First-principles data

BaCu10P4 (C2/m) | DFT-r2SCAN | elastic constant (C44): 47.7 GPa | elastic constant (C55): 35.7 GPa | elastic constant (C66): 36.6 GPa | elastic constant (C15): 11.0 GPa | elastic constant (C25): -11.4 GPa | elastic constant (C35): 2.9 GPa
Na2CN2 (C2/m) | DFT-r2SCAN | elastic constant (C44): 15.4 GPa | elastic constant (C55): 23.8 GPa | elastic constant (C66): 31.0 GPa | elastic constant (C15): -2.5 GPa | elastic constant (C25): -0.4 GPa | elastic constant (C35): 31.6 GPa
Mg2GaAl3 (R-3m) | DFT-r2SCAN | elastic constant (C11): 111 GPa | elastic constant (C12): 47.6 GPa | elastic constant (C13): 46.2 GPa | elastic constant (C33): 110 GPa | elastic constant (C44): 27.8 GPa | elastic constant (C14): 3.8 GPa
Zr2TiNi2Pd2As4 (Pm) | DFT-r2SCAN | elastic constant (C46): 4.1 GPa